DFT results

| compound | symmetry | theory | result |
|---|---|---|---|
| GaBAsSb | Cc | PBEsol | volume 19.9 Å³ per atom |
| Li2PaBr6 | P-31c, No. 163 | r2SCAN+rVV10 | magnetisation 0.045 T |